{"compound": "CaY5Sb6", "space_group": "C2/m", "method": "r2SCAN+rVV10", "electric field gradient Vzz at Ca [×10²¹ V/m²]": 0.02}
{"compound": "Cs2 Cu3 F12 Li1", "space_group": "#166", "method": "r2SCAN meta-GGA", "electric field gradient Vzz at Cs [×10²¹ V/m²]": 1.28, "η of the EFG at Cs": 0.72, "magnitude of CQ(Cs) [MHz]": 0.106, "highest Cs NQR frequency [MHz]": 0.022, "electric field gradient Vzz at Li [×10²¹ V/m²]": -0.019, "η of the EFG at Li": 0.31}
{"compound": "Fe1 O6 Sb1 Sr2", "space_group": "#87", "method": "r2SCAN+U", "electric field gradient Vzz at Sb [×10²¹ V/m²]": 0.82, "η of the EFG at Sb": 0.00, "magnitude of CQ(Sb) [MHz]": 10.8, "highest Sb NQR frequency [MHz]": 3.23}
{"compound": "Ce1 Np1 S6 Sr2", "space_group": "#14", "method": "r2SCAN+rVV10", "electric field gradient Vzz at Sr [×10²¹ V/m²]": -3.79, "η of the EFG at Sr": 0.57, "magnitude of CQ(Sr) [MHz]": 27.9, "highest Sr NQR frequency [MHz]": 4.53}
{"compound": "Ca1 Ga2 Zn3", "space_group": "#71", "method": "r2SCAN meta-GGA", "electric field gradient Vzz at Ca [×10²¹ V/m²]": 1.21, "η of the EFG at Ca": 0.74, "magnitude of CQ(Ca) [MHz]": 1.20, "highest Ca NQR frequency [MHz]": 0.242}
{"compound": "Mo1 O7 Y3", "space_group": "#20", "method": "r2SCAN+U", "electric field gradient Vzz at Mo [×10²¹ V/m²]": -8.70, "η of the EFG at Mo": 0.55, "magnitude of CQ(Mo) [MHz]": 4.63, "highest Mo NQR frequency [MHz]": 1.32}
{"compound": "Ag1 Ba2 Ge1 Pd6", "space_group": "#12", "method": "r2SCAN meta-GGA", "electric field gradient Vzz at Ba [×10²¹ V/m²]": 1.36, "η of the EFG at Ba": 0.32, "magnitude of CQ(Ba) [MHz]": 7.77, "highest Ba NQR frequency [MHz]": 3.95, "electric field gradient Vzz at Ag [×10²¹ V/m²]": -14.7, "η of the EFG at Ag": 0.29}
{"compound": "Ba2 Ce1 S6 Sn1", "space_group": "#14", "method": "r2SCAN+rVV10", "electric field gradient Vzz at Sn [×10²¹ V/m²]": 1.20, "η of the EFG at Sn": 0.68}
{"compound": "Co2 Cr1 Fe1", "space_group": "#123", "method": "r2SCAN meta-GGA", "electric field gradient Vzz at Co [×10²¹ V/m²]": 1.29, "η of the EFG at Co": 0.23, "magnitude of CQ(Co) [MHz]": 13.1, "highest Co NQR frequency [MHz]": 2.79}
{"compound": "Tb6RhBr10", "space_group": "P-1", "method": "r2SCAN+rVV10", "electric field gradient Vzz at Rh [×10²¹ V/m²]": 20.0, "η of the EFG at Rh": 0.12}
{"compound": "La1 P1 Rh2 Sb1", "space_group": "#129", "method": "r2SCAN meta-GGA", "electric field gradient Vzz at La [×10²¹ V/m²]": -3.98, "η of the EFG at La": 0.00, "magnitude of CQ(La) [MHz]": 19.8, "highest La NQR frequency [MHz]": 4.25, "electric field gradient Vzz at Sb [×10²¹ V/m²]": -0.63, "η of the EFG at Sb": 0.00}
{"compound": "Cu9 Mn3 P7 Tb2", "space_group": "#174", "method": "r2SCAN meta-GGA", "electric field gradient Vzz at Mn [×10²¹ V/m²]": -1.09, "η of the EFG at Mn": 0.68, "magnitude of CQ(Mn) [MHz]": 8.69, "highest Mn NQR frequency [MHz]": 2.42}
{"compound": "Ba1 N2 O2 Si2", "space_group": "#36", "method": "r2SCAN meta-GGA", "electric field gradient Vzz at Ba [×10²¹ V/m²]": 11.1, "η of the EFG at Ba": 0.63, "magnitude of CQ(Ba) [MHz]": 63.1, "highest Ba NQR frequency [MHz]": 33.6, "electric field gradient Vzz at Si [×10²¹ V/m²]": -2.00, "η of the EFG at Si": 0.45}
{"compound": "Cs6 I8 Ra1", "space_group": "#148", "method": "r2SCAN+rVV10", "electric field gradient Vzz at Cs [×10²¹ V/m²]": -2.21, "η of the EFG at Cs": 0.83, "magnitude of CQ(Cs) [MHz]": 0.183, "highest Cs NQR frequency [MHz]": 0.036, "electric field gradient Vzz at Ra [×10²¹ V/m²]": 1.02, "η of the EFG at Ra": 0.00}
{"compound": "Li1 Pa1 Pb2 S5", "space_group": "#36", "method": "r2SCAN+rVV10", "electric field gradient Vzz at Li [×10²¹ V/m²]": 0.105, "η of the EFG at Li": 0.96, "magnitude of CQ(Li) [MHz]": 0.102, "highest Li NQR frequency [MHz]": 0.058, "electric field gradient Vzz at Pa [×10²¹ V/m²]": 24.1, "η of the EFG at Pa": 0.47}
{"compound": "C₈H₃Cl₂CuNO₄", "space_group": "#14", "method": "r2SCAN+rVV10", "electric field gradient Vzz at Cu [×10²¹ V/m²]": -16.5, "η of the EFG at Cu": 0.25, "magnitude of CQ(Cu) [MHz]": 87.9, "highest Cu NQR frequency [MHz]": 44.4, "electric field gradient Vzz at N [×10²¹ V/m²]": -5.69, "η of the EFG at N": 0.02}
{"compound": "Sc2HfAuN", "space_group": "P4/mmm", "method": "r2SCAN meta-GGA", "electric field gradient Vzz at N [×10²¹ V/m²]": -0.01}
{"compound": "Ba1 Sn1 Te2", "space_group": "#123", "method": "r2SCAN+rVV10", "electric field gradient Vzz at Ba [×10²¹ V/m²]": 0.81, "η of the EFG at Ba": 0.00, "magnitude of CQ(Ba) [MHz]": 4.60, "highest Ba NQR frequency [MHz]": 2.30, "electric field gradient Vzz at Sn [×10²¹ V/m²]": 0.55, "η of the EFG at Sn": 0.00}
{"compound": "CaIrSb2", "space_group": "P4/nmm", "method": "r2SCAN meta-GGA", "electric field gradient Vzz at Ca [×10²¹ V/m²]": -1.09, "η of the EFG at Ca": 0.00, "magnitude of CQ(Ca) [MHz]": 1.08, "highest Ca NQR frequency [MHz]": 0.231}
{"compound": "Ti3CuAl2N", "space_group": "Fd-3m", "method": "r2SCAN meta-GGA", "electric field gradient Vzz at N [×10²¹ V/m²]": -0.43, "η of the EFG at N": 0.00, "magnitude of CQ(N) [MHz]": 0.212, "highest N NQR frequency [MHz]": 0.159}
{"compound": "POF", "space_group": "Pna21", "method": "r2SCAN+rVV10", "electric field gradient Vzz at F [×10²¹ V/m²]": 16.4, "η of the EFG at F": 0.11}
{"compound": "In1 Y2 Zn1", "space_group": "#123", "method": "r2SCAN meta-GGA", "electric field gradient Vzz at In [×10²¹ V/m²]": -5.39, "η of the EFG at In": 0.00, "magnitude of CQ(In) [MHz]": 101, "highest In NQR frequency [MHz]": 16.8}
{"compound": "KLu(C₂O₄)₂·4H₂O", "space_group": "#88", "method": "r2SCAN+rVV10", "electric field gradient Vzz at K [×10²¹ V/m²]": -1.80, "η of the EFG at K": 0.00, "magnitude of CQ(K) [MHz]": 2.62, "highest K NQR frequency [MHz]": 1.31, "electric field gradient Vzz at Lu [×10²¹ V/m²]": 0.24, "η of the EFG at Lu": 0.00}
{"compound": "Ca2 Mg3 Sr2", "space_group": "#65", "method": "r2SCAN meta-GGA", "electric field gradient Vzz at Sr [×10²¹ V/m²]": 2.01, "η of the EFG at Sr": 0.44, "magnitude of CQ(Sr) [MHz]": 14.8, "highest Sr NQR frequency [MHz]": 2.43, "electric field gradient Vzz at Ca [×10²¹ V/m²]": -0.73, "η of the EFG at Ca": 0.67}